Simulation summary

| Crystal | Space group | Functional | Magnetic moment [μB per atom] |
|---|---|---|---|
| TiMnGe | Pnma, orthorhombic | r²SCAN | 0.00 |